Calculations on C2 Mo5 [C2/c] with DFT-r2SCAN yield a ⟨V_Bader⟩(Mo) of 14.4 Å3 and a ⟨V_Bader⟩(C) of 9.2 Å3.
Calculations on Sc4Bi3Te [Cmmm] with r2SCAN+rVV10 yield a ⟨V_Bader⟩(Sc) of 12.7 Å3, a ⟨V_Bader⟩(Bi) of 40.4 Å3 and a ⟨V_Bader⟩(Te) of 39.1 Å3.
Calculations on Bi3 In2 La1 [Cmmm] with r2SCAN+rVV10 yield a ⟨V_Bader⟩(La) of 24.8 Å3, a ⟨V_Bader⟩(In) of 26.7 Å3 and a ⟨V_Bader⟩(Bi) of 34.5 Å3.
Calculations on F2 Mo1 O2 [Cmcm] with r2SCAN+rVV10 yield a ⟨V_Bader⟩(Mo) of 8.8 Å3, a ⟨V_Bader⟩(O) of 13.8 Å3 and a ⟨V_Bader⟩(F) of 13.4 Å3.
Calculations on Cs2 Np1 Se6 Y2 [C2/m] with r2SCAN+rVV10 yield a ⟨V_Bader⟩(Cs) of 38.5 Å3, a ⟨V_Bader⟩(Y) of 15.3 Å3, a ⟨V_Bader⟩(Np) of 20.2 Å3 and a ⟨V_Bader⟩(Se) of 38.7 Å3.